ScInY$_{2}$N$_{4}$ (scandium indium yttrium nitride) (space group #12) by DFT (PBEsol) → unit cell volume 208.9 Å³, number of formula units Z 2, volume per atom 13.06 Å³
bcc tungsten by DFT (PBEsol) → cell volume V 31.40 Å³, number of atoms in the cell 2, volume per atom 15.70 Å³
sulvanite-type copper niobium sulfide by MS2 → unit cell volume 163.2 Å³, number of formula units Z 1, volume per atom 20.40 Å³
Si6CSn5 (space group Cm) by DFT (PBE) → unit-cell volume (Z = 2) 535.0 Å³
Cu2ZnSnS4 (space group I-4) by vdW-DF3-opt2 → volume of the conventional unit cell 319.7 Å³, number of formula units Z 2
Na$_{4}$ZrSnSe$_{6}$ (sodium zirconium tin selenide) (space group #1) by MACE-MPA-0 (machine-learned potential) → unit-cell volume 313.9 Å³, number of formula units Z 1
(C$_{2}$NCl$_{3}$)$_{2}$(Cl$_{2}$) (space group #12) by r2SCAN+D4 → conventional cell volume 706.2 Å³, number of formula units Z 2, volume per atom 25.22 Å³
CuSn2 (space group Fm-3m) by vdW-DF-cx → unit-cell volume 263.8 Å³, number of atoms in the cell 12, volume per atom 21.98 Å³